DFT results

BaCeAl2O6 (P4/mmm, #123) by DFT (r2SCAN) -> volume per atom 11 Å^3/atom
ordered In0.5Al0.5 (Fd-3m, #227) by PET-OMat-S (machine-learned potential) -> volume per atom 23 Å^3/atom
sodium aluminum fluoride (R-3, #148) by DFT (r2SCAN) -> heat of formation -3.4 eV per atom; vs expt.: Na3AlF6 (cryolite, P21/c): formation enthalpy -792.76 kcal/mol (powder, 298.15 K, HCl solution calorimetry)
MgInF3 (Pm-3m, #221) by an independent-particle absorption spectrum (r2SCAN, shifted to HSE06's gap) -> 589 nm birefringence 0.000, 589 nm refractive index 1.95, theoretical optical absorption edge minus bandgap 0.37 eV